Calculated properties

1. TlEu(SO₄)₂ in P2/c, No. 13: r2SCAN meta-GGA volume of the conventional unit cell 360.5 Å³, number of formula units Z 2, volume per atom 15.02 Å³